- BeCu₂SiS₄ [I4̄2m, #121]: DFT (r2SCAN) rms displacement at 298 K (S, c) 0.082 Å, rms displacement at 298 K (S, perpendicular to c) 0.082 Å
- beta-CeKF₄: r2SCAN+U rms displacement at 298 K (F, a) 0.111 Å, rms displacement at 298 K (F, b) 0.108 Å, rms displacement at 298 K (F, c) 0.112 Å
- NdPd2Si2 [I4/mmm]: DFT (r2SCAN) rms displacement at 298 K (Nd, c) 0.074 Å, rms displacement at 298 K (Nd, perpendicular to c) 0.072 Å, rms displacement at 298 K (Pd, c) 0.079 Å, rms displacement at 298 K (Pd, perpendicular to c) 0.083 Å, rms displacement at 298 K (Si, c) 0.077 Å, rms displacement at 298 K (Si, perpendicular to c) 0.078 Å
- La2YScSe6 [P21/c]: r2SCAN+rVV10 rms displacement at 298 K (Sc, a) 0.100 Å, rms displacement at 298 K (Sc, b) 0.091 Å, rms displacement at 298 K (Sc, c) 0.092 Å, rms displacement at 298 K (Se, a) 0.110 Å, rms displacement at 298 K (Se, b) 0.099 Å, rms displacement at 298 K (Se, c) 0.109 Å
- CoScGe [Pnma, #62]: DFT (r2SCAN) rms displacement at 298 K (Sc, a) 0.074 Å, rms displacement at 298 K (Sc, b) 0.074 Å, rms displacement at 298 K (Sc, c) 0.076 Å, rms displacement at 298 K (Co, a) 0.075 Å, rms displacement at 298 K (Co, b) 0.068 Å, rms displacement at 298 K (Co, c) 0.070 Å
- VAlO₃ [P1̄, #2]: r2SCAN+U rms displacement at 298 K (O, a) 0.063 Å, rms displacement at 298 K (O, b) 0.062 Å, rms displacement at 298 K (O, c) 0.065 Å
- CrLiS₂ [P3̄m1, #164]: DFT (r2SCAN) rms displacement at 298 K (Li, c) 0.123 Å, rms displacement at 298 K (Li, perpendicular to c) 0.153 Å, rms displacement at 298 K (Cr, c) 0.075 Å, rms displacement at 298 K (Cr, perpendicular to c) 0.071 Å, rms displacement at 298 K (S, c) 0.080 Å, rms displacement at 298 K (S, perpendicular to c) 0.075 Å
- AlFeCu₂O₄ [P3̄m1, #164]: r2SCAN+U rms displacement at 298 K (O, c) 0.062 Å, rms displacement at 298 K (O, perpendicular to c) 0.071 Å
- weberite-type TaY₃O₇ [C222₁, #20]: DFT (r2SCAN) rms displacement at 298 K (O, a) 0.102 Å, rms displacement at 298 K (O, b) 0.086 Å, rms displacement at 298 K (O, c) 0.080 Å
- GaTe [R-3m]: r2SCAN+rVV10 rms displacement at 298 K (Ga, c) 0.132 Å, rms displacement at 298 K (Ga, perpendicular to c) 0.122 Å, rms displacement at 298 K (Te, c) 0.137 Å, rms displacement at 298 K (Te, perpendicular to c) 0.112 Å
- Bi₂Ni₄Zr₂HfSb₂ [I4̄2m, #121]: DFT (r2SCAN) rms displacement at 298 K (Hf, c) 0.067 Å, rms displacement at 298 K (Hf, perpendicular to c) 0.064 Å, rms displacement at 298 K (Zr, c) 0.065 Å, rms displacement at 298 K (Zr, perpendicular to c) 0.066 Å, rms displacement at 298 K (Ni, c) 0.074 Å, rms displacement at 298 K (Ni, perpendicular to c) 0.073 Å
- InYS₃ [P2₁/m, #11]: r2SCAN+rVV10 rms displacement at 298 K (S, a) 0.124 Å, rms displacement at 298 K (S, b) 0.106 Å, rms displacement at 298 K (S, c) 0.131 Å